{"compound": "BaCoO2", "space_group": "P3121", "method": "r2SCAN+U", "mass density [g cm⁻³]": 5.63}
{"compound": "monoclinic Cu₃Zr₅Te₁₂", "space_group": "P2/m", "method": "r²SCAN", "mass density [g cm⁻³]": 6.05, "energy relative to competing phases [meV/atom]": 53, "cohesive energy (E_coh) [eV atom⁻¹]": 4.15, "total density of states (TDOS) at E_F [per eV per atom]": 0.20}
{"compound": "tetragonal Na₃CuSe₂", "space_group": "P4₂/mcm", "method": "r2SCAN+rVV10", "mass density [g cm⁻³]": 3.28, "cohesive energy (E_coh) [eV atom⁻¹]": 3.08}
{"compound": "orthorhombic Fe₃O₂F₅", "space_group": "Cmmm", "method": "r2SCAN+U", "mass density [g cm⁻³]": 3.70, "energy relative to competing phases [meV/atom]": 89}